Simulation summary

## CrI3 (C2/m)
r²SCAN+U+rVV10 results
rms displacement at 298 K (Cr, a): 0.107 Å
rms displacement at 298 K (Cr, b): 0.106 Å
rms displacement at 298 K (Cr, c): 0.122 Å
rms displacement at 298 K (I, a): 0.128 Å
rms displacement at 298 K (I, b): 0.128 Å
rms displacement at 298 K (I, c): 0.136 Å

## CaPt3O6 (Cmmm)
r²SCAN results
rms displacement at 298 K (O, a): 0.065 Å
rms displacement at 298 K (O, b): 0.066 Å
rms displacement at 298 K (O, c): 0.072 Å

## BaMg2V2O8 (R-3)
r²SCAN results
rms displacement at 298 K (O, c): 0.095 Å
rms displacement at 298 K (O, perpendicular to c): 0.088 Å

## Sr2InRuO6 (P2_1/c)
r²SCAN results
rms displacement at 298 K (Sr, a): 0.085 Å
rms displacement at 298 K (Sr, b): 0.088 Å
rms displacement at 298 K (Sr, c): 0.085 Å
rms displacement at 298 K (In, a): 0.061 Å
rms displacement at 298 K (In, b): 0.060 Å
rms displacement at 298 K (In, c): 0.063 Å

## KLiTmF5 (P21/c)
r²SCAN results
rms displacement at 298 K (Tm, a): 0.075 Å
rms displacement at 298 K (Tm, b): 0.081 Å
rms displacement at 298 K (Tm, c): 0.075 Å
rms displacement at 298 K (F, a): 0.104 Å
rms displacement at 298 K (F, b): 0.117 Å
rms displacement at 298 K (F, c): 0.105 Å